r2SCAN+rVV10 run on Fm-3m AgBr(100) on P-3m1 Ba3MgNb2O9(01-11) finished: work of separation = 0.907 J/m², shortest distance across = 2.68 Å, interface dipole = 0.768 eV
r²SCAN run on PtZnIn (P-62m) finished: interband ε2 (3 eV) = 7.1, interband ε2 (5 eV) = 6.9
r2SCAN+rVV10 run on KCePdSe3 (P2_1/m) finished: field gradient Vzz (K) = -0.52 ×10²¹ V/m², field gradient's asymmetry (K) = 0.77, quadrupole coupling size (K) = 0.753 MHz, highest NQR line (K) = 0.412 MHz
HSE06 run on MnSiO3 clinopyroxene finished: computed least direct gap = 4.21 eV
r2SCAN+rVV10 run on monolayer PtS2 supported on NbS2 finished: unrelaxed work of separation = 0.280 J/m², spacing = 3.23 Å, work function of the contact = 6.31 eV, change of vacuum level on adding the sheet = -0.240 eV
r2SCAN + SOC run on ferroelectric LiTaO3, holes finished: highest power factor over relaxation time (300 K) = 24 ×10¹⁰ W/(m K² s), highest power factor over relaxation time (600 K) = 37 ×10¹⁰ W/(m K² s), highest power factor over relaxation time (900 K) = 42 ×10¹⁰ W/(m K² s)
r2SCAN+rVV10 run on BiScSe3 (R3m) finished: volume = 26.4 Å³ per atom
r²SCAN run on Ga7N2P4As (R3m) finished: lattice constant a = 3.703 Å, lattice constant c = 63.56 Å, density = 4.718 g/cm³, mean distance to the nearest neighbour = 2.195 Å
HSE06 run on ZrNb3CN3 (P3m1), (11-20)-oriented surface, slab thickness = 6.1 Å finished: computed band gap = 0.00 eV
r²SCAN run on Co21In2B6 (Fm-3m) finished: elastic constant (C11) = 271 GPa, elastic constant (C12) = 168 GPa, elastic constant (C44) = 88.9 GPa
EAM (force field) run on Fe2Pt3 (I4/mmm) finished: volume = 13.2 Å³ per atom
r²SCAN run on Ni7Si (Fm-3m) finished: bulk modulus = 224 GPa
HSE06 run on SiSe2 (P2_1/c), Se-site As (As_Se), at (0.42, 0.17, 0.4) on a 4e lattice site finished: transition level above valence band (+1/0) = 0.33 eV, transition level below conduction band (+1/0) = 2.75 eV, transition level above valence band (0/-1) = 1.60 eV, transition level below conduction band (0/-1) = 1.49 eV
r2SCAN+rVV10 with HSE06 band edges run on Cs3Pr2PmS6 (C2/m), Pr vacancy defect (Vac_Pr), growth conditions most conducive to defect formation (remark: further charges may be stable) finished: formation energy with Fermi level at valence band top (charge +3) = 1.08 eV, formation energy with Fermi level at valence band top (charge +2) = 1.79 eV, formation energy with Fermi level at valence band top (charge +1) = 2.35 eV, formation energy with Fermi level at valence band top (charge 0) = 3.90 eV, formation energy with Fermi level at valence band top (charge -1) = 4.91 eV, formation energy with Fermi level at valence band top (charge -2) = 6.22 eV
r²SCAN run on L21 ScCu2Al finished: volume = 14.6 Å³ per atom
r²SCAN run on Gd8Sc8W7TeO48 (P1) finished: shear modulus = 80 GPa, Young's modulus = 206 GPa